MoTl3Cl7 (space group Cm) by r²SCAN+U+rVV10 => distance to the next valence band of its spin 0.08 eV
La4Ca3O9 (space group R3) by r2SCAN => largest electrons' part of the Pockels coefficient 0.98 pm/V
Pd3AgO6 (space group Cmmm) by r2SCAN => mean spins with what they induce (Ag) 0.77 μB
P41212 TeO2(101)/P3121 Se(10-10) heterojunction by r²SCAN+rVV10 with HSE06 band edges => valence offset (film less substrate) -1.48 eV, conduction offset (film less substrate) 1.07 eV